Calculated properties

1. orthorhombic strontium borohydride [Pbcn], hole carriers: r2SCAN + spin-orbit coupling (S²σ/τ)_max at room temperature 7.8 ×10¹⁰ W/(m K² s), (S²σ/τ)_max at T = 600 K 15 ×10¹⁰ W/(m K² s), (S²σ/τ)_max at T = 900 K 19 ×10¹⁰ W/(m K² s)